Formula, Space group, Functional, Remark, Net moment [μB per formula unit]
orthorhombic intermetallic FePtPdCu, F222, r2SCAN meta-GGA, another spin order may be lower, 4.01
tetragonal intermetallic CaGa6, P4/mmm, r2SCAN meta-GGA, -, 0.00